La2NiFeO6 in P21/c | r2SCAN | volume of the unit cell (Z = 2) 234.4 Å³
Al2GaP3Ge3S3 in P31m | r²SCAN+D3(BJ) | volume of the unit cell 262.8 Å³ | number of formula units Z 1
Ti2Mn2VFeAl2 in P-4m2 | r2SCAN (remark: doubtful) | volume of the unit cell 113.8 Å³ | number of formula units Z 1
InGa2As3 in Imm2 | r²SCAN+D3(BJ)-ATM | volume of the unit cell 291.1 Å³ | number of atoms in the cell 12
MnTiTe2 in Pnnm | r²SCAN+rVV10 | volume of the unit cell 189.8 Å³ | number of atoms in the cell 8 | volume per atom 23.73 Å³
MnRu in P6_3/mmc | PBE | volume of the unit cell (Z = 2) 51.88 Å³
Ga3AlAs3Sb in R3m | HSE06 | volume of the unit cell (hexagonal axes) 585.9 Å³ | number of atoms in the cell 24
Y3AgIn3 in C2/m | r2SCAN | volume of the unit cell (28 atoms) 738.6 Å³
CoPtNi2Si4 in Pm | GFN1-xTB (tight binding) (remark: doubtful: it relaxed to a cell whose proportions differ from the given one's by over 8%) | volume of the unit cell 223.5 Å³ | number of formula units Z 2
h-boron nitride | r²SCAN+rVV10 | volume of the unit cell 35.32 Å³ | number of formula units Z 2
Pb3Sn2SeTe4 in Cm | r2SCAN | volume of the unit cell 654.5 Å³ | number of atoms in the cell 20
TiTaSi4 in Pmma | PBE | volume of the unit cell 177.6 Å³ | number of atoms in the cell 12 | volume per atom 14.80 Å³
Sr3Si5 in P-62m | HSE06 | volume of the unit cell (8 atoms) 202.7 Å³
body-centered cubic columbium | GFN1-xTB (tight binding) | volume of the unit cell 38.21 Å³ | number of atoms in the cell 2
Na2CrCl4 in C2/c | r²SCAN+U+rVV10 | volume of the unit cell 686.6 Å³ | number of formula units Z 4
AlGa2N3 in Imm2 | r2SCAN | volume of the unit cell 133.0 Å³ | number of atoms in the cell 12 | volume per atom 11.08 Å³